Simulation summary

VB2, (10-11) film, about 8 Å thick, with Hf for the outermost V by PBEsol => average DOS within approximately ±0.2 eV of the Fermi level 0.336 states/eV per atom
InSbS₃ (C2/m) by r²SCAN+rVV10 => electric field gradient (EFG) V_zz at indium nuclei -10.5 ×10²¹ V/m², EFG asymmetry parameter η at the In site 0.34, In quadrupolar coupling constant C_Q (absolute value) 197 MHz, highest-frequency In NQR line 32.5 MHz, electric field gradient (EFG) V_zz at antimony nuclei -11.9 ×10²¹ V/m², EFG asymmetry parameter η at the Sb site 0.06
Ti₄CoAl₃ (Cm), biaxially strained by -1% in the (001) plane by PBEsol => volume 15 Å3/atom
CaSnRuO₆ (P3̄1c) by r2SCAN => E_form -1.7 eV per atom
amorphous zirconium-oxygen (33.3 at.% Zr and 66.7 at.% O), Ga_Zr, mean value for the sites sampled by r2SCAN (remark: the same calculation in HSE06 failed its lab check; a learned potential made the glass) => E(0/1−) - E_VBM 0.31 eV, E(1−/2−) - E_VBM 3.92 eV, E(2−/3−) - E_VBM 3.56 eV, E(1−/3−) - E_VBM 3.74 eV
Cs2AgHgCl5 (Cmc21) by r²SCAN+rVV10 => electric field gradient (EFG) V_zz at silver nuclei 8.81 ×10²¹ V/m², EFG asymmetry parameter η at the Ag site 0.80
MgPd₂Ga₂ (C2/c) by r2SCAN => density of electronic states at ε_F 0.24 per eV per atom
Ca₅MgTe₆ (C2/m), V_Ca, 2a site at x = 0, y = 0, z = 0, growth conditions giving the lowest defect formation energy by r²SCAN+rVV10 with HSE06 band edges => defect formation energy E^f for a mid-gap Fermi level 0.35 eV
CaRhZn₂ (R3m) by r2SCAN => ρλ figure of merit for basal-plane transport 12.10 10⁻¹⁶ Ω m², (ρλ)_c 28.11 10⁻¹⁶ Ω m²
Y₅NiPb₃ (P6₃/mcm) by r2SCAN => modulus of rigidity 36.9 GPa, tensile modulus 92.6 GPa, negative ratio of transverse to axial strain 0.25, density ρ 7.68 g cm⁻³, B 61.4 GPa, universal anisotropy index (5G_V/G_R + K_V/K_R − 6) 0.15
Sr₂Ag₃GaSn₄ (P4̄m2) by PBEsol => volume 25 Å3/atom
WSeS (P-6m2), at 300 K by r²SCAN+rVV10 => median phonon mean free path for heat conduction 280 nm, median velocity of the phonons responsible for heat conduction 2.7 km s⁻¹, median τ of heat-carrying phonons 65 ps
Sc5NiZn4 (P4/mmm) by r2SCAN => E_form -0.4 eV per atom
WMo3S8 (P-6m2), (0001) surface, ending in S over Mo, S, S and W, from the bulk band edges by HSE06 => E_vac − E_CBM 4.2 eV
Ni₂CoCuIn₂ (P3m1) by r2SCAN => net spin moment 0.3 μB per atom
orthorhombic Zr₃AlN(001) deposited on chalcopyrite CuInTe₂(103) by r²SCAN+rVV10 with HSE06 band edges (remark: this method failed a lab check: a barrier's change between two metals on one substrate) => Φ_Bn 0.16 eV, Φ_Bp 0.67 eV
NbO2 (I41/a), electrons by r²SCAN with spin–orbit coupling (remark: The undoped crystal's own electrons and holes change the coefficient by 10 μV/K or more up to 10¹⁹ per cm³ at 600 K and up to 10²⁰ at 900 K, and the second set's often at heavier doping and lower temperature too. Those values hang on the gap, and on giving electrons and holes the same relaxation time. r2SCAN usually makes a gap too narrow. HSE06 gives these bands a gap of 1.27 eV) => Seebeck coefficient α for a doping density of 1e+18/cm³ at 900 K -284 μV/K, Seebeck coefficient α for a doping density of 1e+19/cm³ at 900 K -302 μV/K, Seebeck coefficient α for a doping density of 1e+20/cm³ at 900 K -308 μV/K, Seebeck coefficient α for a doping density of 1e+21/cm³ at 900 K -153 μV/K
Mo₂MnB₂ (P4/mbm) by PBEsol => current-weighted carrier mean free path ℓ (300 K) 5.4 nm, magnitude of the current spin polarization 0.0 %
RaAl₂Si₂O₈ (P3̄) by HSE06 => computed band-gap energy 6.4 eV
Ca₂Ir₅Ga₄ (Fmmm) by r2SCAN => ε_2^inter(0.5 eV) 84, ε_2^inter(0.75 eV) 56, ε_2^inter(1 eV) 46, ε_2^inter(1.25 eV) 35, ε_2^inter(1.5 eV) 22, ε_2^inter(2 eV) 13
Na3Co2SbO6 (C2/m) by r²SCAN+U => occupation n_2p per O atom 5.2, band center ε_2p − E_VBM of occupied O states -3.08 eV
Ca2Pt6GeP (Pmmn) by r2SCAN => E_form -0.8 eV per atom
Be5CdTe6 (P31m) by PBEsol => lowest ω_opt(Γ) (< 0 if imaginary) 53.52 cm^-1, relative permittivity ε_r (electronic contribution, averaged over directions) 7.785, n_avg (long-wavelength limit, mean over directions) 2.790, refractive index difference n_e − n_o 0.023
SrWS₄ (I4₁/a) by PBEsol => compression modulus 38 GPa